Computed values

| formula | symmetry | method | result |
|---|---|---|---|
| cubic Sc4Os7Ge6 | Im-3m, cubic | DFT-r2SCAN | unit cell volume 537.9 Å³; number of formula units Z 2 |
| rhombohedral Ca2PI | R-3m, rhombohedral | PET-OMAD-S (machine-learned potential) | unit cell volume (hexagonal axes, Z = 3) 342.4 Å³ |